Computed values

crystal  symmetry  case  theory  remark  result
cubic La-Au-Bi compound La3Au3Bi4  I-43d  p-type carriers  HSE06+SOC  -  maximum power factor per unit relaxation time (PF/τ) at 300 K 14 ×10¹⁰ W/(m K² s); maximum power factor per unit relaxation time (PF/τ) at 600 K 26 ×10¹⁰ W/(m K² s); maximum power factor per unit relaxation time (PF/τ) at 900 K 31 ×10¹⁰ W/(m K² s)
tetragonal cadmium beryllium selenide (CdBeSe2)  I-42d  CB electrons  r2SCAN+SOC  -  maximum power factor per unit relaxation time (PF/τ) at 300 K 1.7 ×10¹⁰ W/(m K² s); maximum power factor per unit relaxation time (PF/τ) at 600 K 4.7 ×10¹⁰ W/(m K² s); maximum power factor per unit relaxation time (PF/τ) at 900 K 8.3 ×10¹⁰ W/(m K² s)
orthorhombic zirconium nickel germanide (ZrNiGe)  Pnma  p-type carriers  HSE06+SOC  -  maximum power factor per unit relaxation time (PF/τ) at 300 K 5.0 ×10¹⁰ W/(m K² s); maximum power factor per unit relaxation time (PF/τ) at 600 K 7.6 ×10¹⁰ W/(m K² s); maximum power factor per unit relaxation time (PF/τ) at 900 K 4.4 ×10¹⁰ W/(m K² s)
cubic pyrochlore Sc2Ge2O7  -  CB electrons  HSE06+SOC  -  maximum power factor per unit relaxation time (PF/τ) at 300 K 23 ×10¹⁰ W/(m K² s); maximum power factor per unit relaxation time (PF/τ) at 600 K 32 ×10¹⁰ W/(m K² s); maximum power factor per unit relaxation time (PF/τ) at 900 K 34 ×10¹⁰ W/(m K² s)
tetragonal calcium zinc oxide (Ca3ZnO4)  P4/mmm  CB electrons  r2SCAN+SOC  -  maximum power factor per unit relaxation time (PF/τ) at 300 K 2.6 ×10¹⁰ W/(m K² s); maximum power factor per unit relaxation time (PF/τ) at 600 K 7.2 ×10¹⁰ W/(m K² s); maximum power factor per unit relaxation time (PF/τ) at 900 K 13 ×10¹⁰ W/(m K² s)
hexagonal strontium tantalum oxide (Sr4Ta2O9)  P63/m  p-type carriers  r2SCAN+SOC  The holes are so heavy that they may hop rather than move in bands, which the calculation assumes  maximum power factor per unit relaxation time (PF/τ) at 300 K 8.8 ×10¹⁰ W/(m K² s); maximum power factor per unit relaxation time (PF/τ) at 600 K 8.1 ×10¹⁰ W/(m K² s); maximum power factor per unit relaxation time (PF/τ) at 900 K 7.8 ×10¹⁰ W/(m K² s)
orthorhombic ZnLiPO4  Pna21  CB electrons  HSE06+SOC  -  maximum power factor per unit relaxation time (PF/τ) at 300 K 3.0 ×10¹⁰ W/(m K² s); maximum power factor per unit relaxation time (PF/τ) at 600 K 8.4 ×10¹⁰ W/(m K² s); maximum power factor per unit relaxation time (PF/τ) at 900 K 16 ×10¹⁰ W/(m K² s)
monoclinic Cs3BAs2  C2/c  p-type carriers  HSE06+SOC  -  maximum power factor per unit relaxation time (PF/τ) at 300 K 8.0 ×10¹⁰ W/(m K² s); maximum power factor per unit relaxation time (PF/τ) at 600 K 8.6 ×10¹⁰ W/(m K² s); maximum power factor per unit relaxation time (PF/τ) at 900 K 9.5 ×10¹⁰ W/(m K² s)
orthorhombic Ba-Mg-Bi compound Ba2MgBi2  Ibam  CB electrons  r2SCAN+SOC  The undoped crystal's own electrons and holes change the coefficient by 10 μV/K or more up to 10¹⁸ per cm³ at 600 K and up to 10¹⁹ at 900 K, and the second set's often at heavier doping and lower temperature too. Those values hang on the gap, and on giving electrons and holes the same relaxation time. r2SCAN usually makes a gap too narrow. HSE06 gives these bands a gap of 0.51 eV  peak thermoelectric power factor per relaxation time at 300 K for a thermopower magnitude of 100 μV/K or more 7.1 ×10¹⁰ W/(m K² s)
monoclinic CdPb2O2Cl2  C2/m  p-type carriers  r2SCAN+SOC  -  peak thermoelectric power factor per relaxation time at 300 K for a thermopower magnitude of 100 μV/K or more 5.2 ×10¹⁰ W/(m K² s)
triclinic NbRbO3  -  CB electrons  HSE06+SOC  The electrons are so heavy that they may hop rather than move in bands, which the calculation assumes  maximum power factor per unit relaxation time (PF/τ) at 300 K 4.3 ×10¹⁰ W/(m K² s); maximum power factor per unit relaxation time (PF/τ) at 600 K 7.0 ×10¹⁰ W/(m K² s); maximum power factor per unit relaxation time (PF/τ) at 900 K 8.5 ×10¹⁰ W/(m K² s)
rhombohedral yttrium indium hafnium selenide (Y3In3HfSe8)  R-3m  CB electrons  r2SCAN+SOC  The undoped crystal's own electrons and holes change the coefficient by 10 μV/K or more up to 10¹⁹ per cm³ at 600 K and up to 10¹⁹ at 900 K, and the second set's often at heavier doping and lower temperature too. Those values, of which some even have their sign reversed, hang on the gap, and on giving electrons and holes the same relaxation time. r2SCAN usually makes a gap too narrow. HSE06 gives these bands a gap of 0.60 eV  maximum power factor per unit relaxation time (PF/τ) at 300 K 6.1 ×10¹⁰ W/(m K² s); maximum power factor per unit relaxation time (PF/τ) at 600 K 13 ×10¹⁰ W/(m K² s); maximum power factor per unit relaxation time (PF/τ) at 900 K 19 ×10¹⁰ W/(m K² s)
monoclinic AgGeF5  C2/c  CB electrons  HSE06+SOC  -  maximum power factor per unit relaxation time (PF/τ) at 300 K 3.1 ×10¹⁰ W/(m K² s); maximum power factor per unit relaxation time (PF/τ) at 600 K 8.7 ×10¹⁰ W/(m K² s); maximum power factor per unit relaxation time (PF/τ) at 900 K 16 ×10¹⁰ W/(m K² s)
spinel Rh2MgO4  Fd-3m  CB electrons  HSE06+SOC  -  maximum power factor per unit relaxation time (PF/τ) at 300 K 19 ×10¹⁰ W/(m K² s); maximum power factor per unit relaxation time (PF/τ) at 600 K 51 ×10¹⁰ W/(m K² s); maximum power factor per unit relaxation time (PF/τ) at 900 K 85 ×10¹⁰ W/(m K² s)
tetragonal ThSiS  I4/mmm  p-type carriers  HSE06+SOC  -  maximum power factor per unit relaxation time (PF/τ) at 600 K 120 ×10¹⁰ W/(m K² s)
monoclinic copper beryllium gallium selenide (CuBeGaSe3)  Cm  CB electrons  HSE06+SOC  -  peak thermoelectric power factor per relaxation time at 300 K for a thermopower magnitude of 100 μV/K or more 3.6 ×10¹⁰ W/(m K² s); peak thermoelectric power factor per relaxation time at 600 K for a thermopower magnitude of 100 μV/K or more 18 ×10¹⁰ W/(m K² s)
CaZn2P2  P-3m1  holes  HSE06+SOC  -  maximum power factor per unit relaxation time (PF/τ) at 300 K 7.9 ×10¹⁰ W/(m K² s); maximum power factor per unit relaxation time (PF/τ) at 600 K 25 ×10¹⁰ W/(m K² s); maximum power factor per unit relaxation time (PF/τ) at 900 K 46 ×10¹⁰ W/(m K² s)
RbZn(HSeO3)2Br  P2/c  electrons  r2SCAN+SOC  -  maximum power factor per unit relaxation time (PF/τ) at 300 K 5.4 ×10¹⁰ W/(m K² s); maximum power factor per unit relaxation time (PF/τ) at 600 K 13 ×10¹⁰ W/(m K² s)
orthorhombic PtGeS  Pca21  p-type carriers  r2SCAN+SOC  The undoped crystal's own electrons and holes change the coefficient by 10 μV/K or more up to 10¹⁸ per cm³ at 900 K, and the second set's often at heavier doping and lower temperature too. Those values hang on the gap, and on giving electrons and holes the same relaxation time. r2SCAN usually makes a gap too narrow. HSE06 gives these bands a gap of 1.39 eV  maximum power factor per unit relaxation time (PF/τ) at 300 K 24 ×10¹⁰ W/(m K² s); maximum power factor per unit relaxation time (PF/τ) at 600 K 54 ×10¹⁰ W/(m K² s); maximum power factor per unit relaxation time (PF/τ) at 900 K 76 ×10¹⁰ W/(m K² s)
tungstenite (WS2)  P63/mmc  CB electrons  HSE06+SOC  -  peak thermoelectric power factor per relaxation time at 300 K for a thermopower magnitude of 100 μV/K or more 30 ×10¹⁰ W/(m K² s)
orthorhombic ZnCdTeSe  I212121  p-type carriers  HSE06+SOC  -  peak thermoelectric power factor per relaxation time at 300 K for a thermopower magnitude of 100 μV/K or more 5.6 ×10¹⁰ W/(m K² s)
rhombohedral calcium bismuth oxide (CaBiO3)  R3  p-type carriers  r2SCAN+SOC  The undoped crystal's own electrons and holes change the coefficient by 10 μV/K or more up to 10¹⁹ per cm³ at 900 K, and the second set's often at heavier doping and lower temperature too. Those values hang on the gap, and on giving electrons and holes the same relaxation time. r2SCAN usually makes a gap too narrow. HSE06 gives these bands a gap of 1.66 eV  maximum power factor per unit relaxation time (PF/τ) at 300 K 27 ×10¹⁰ W/(m K² s); maximum power factor per unit relaxation time (PF/τ) at 600 K 38 ×10¹⁰ W/(m K² s); maximum power factor per unit relaxation time (PF/τ) at 900 K 41 ×10¹⁰ W/(m K² s)
tetragonal Bi2NdO4I  P4/mmm  CB electrons  HSE06  -  maximum power factor per unit relaxation time (PF/τ) at 300 K 2.3 ×10¹⁰ W/(m K² s); maximum power factor per unit relaxation time (PF/τ) at 600 K 6.5 ×10¹⁰ W/(m K² s); maximum power factor per unit relaxation time (PF/τ) at 900 K 12 ×10¹⁰ W/(m K² s)
cubic Ag3SeO4F  P-43m  CB electrons  r2SCAN+SOC  The undoped crystal's own electrons and holes change the coefficient by 10 μV/K or more up to 10¹⁸ per cm³ at 600 K and up to 10¹⁹ at 900 K, and the second set's often at heavier doping and lower temperature too. Those values hang on the gap, and on giving electrons and holes the same relaxation time. r2SCAN usually makes a gap too narrow. HSE06 gives these bands a gap of 1.97 eV  maximum power factor per unit relaxation time (PF/τ) at 300 K 2.4 ×10¹⁰ W/(m K² s); maximum power factor per unit relaxation time (PF/τ) at 600 K 6.7 ×10¹⁰ W/(m K² s); maximum power factor per unit relaxation time (PF/τ) at 900 K 12 ×10¹⁰ W/(m K² s)